[r2SCAN meta-GGA] Ba2Ru3O10 [C2/m]: bulk over shear modulus = 2.76, longitudinal sound speed = 4.05 km/s, transverse sound speed = 2.00 km/s, mean sound speed = 2.25 km/s, Debye temperature = 276 K, minimum lattice thermal conductivity = 0.76 W/(m K)
[r2SCAN+rVV10] Ca2AuSi [R3m]: bulk over shear modulus = 2.07, longitudinal sound speed = 3.49 km/s, transverse sound speed = 1.89 km/s, mean sound speed = 2.11 km/s, Debye temperature = 204 K, minimum lattice thermal conductivity = 0.43 W/(m K)